{"formula": "Mn₃Cr(PO₄)₆", "sg": "R3", "xc": "r2SCAN+U", "site moments (Cr) [μB]": 0.70}
{"formula": "NbMnGe", "sg": "I4/mmm", "xc": "r2SCAN", "site moments (Nb) [μB]": -0.07, "site moments (Mn) [μB]": 2.68, "site moments (Ge) [μB]": -0.05}